Q: What does DFT (r2SCAN) give for Ra<sub>2</sub>BaTeO<sub>6</sub> (space group Pc)?
A: The density is 7.52 g/cm³, the energy above competing phases is 46 meV/atom and the cohesive energy is 4.81 eV/atom.

Q: What does DFT-PBEsol give for B<sub>2</sub>NP (space group P-4m2) (-1% biaxial strain in the (001) plane)?
A: The longitudinal speed of sound in a polycrystal is 12.82 km/s, the transverse speed of sound in a polycrystal is 8.145 km/s and the elastic Debye temperature is 1312 K.

Q: What does hybrid DFT (HSE06) give for CdAsP (space group I2<sub>1</sub>2<sub>1</sub>2<sub>1</sub>)?
A: The calculated least direct gap is 1.75 eV.

Task: estimate the r2SCAN+rVV10 result for RbY2AsS2 (space group P-3m1).
Answer: density 4.24 g/cm³, energy above competing phases 7 meV/atom and cohesive energy 5.18 eV/atom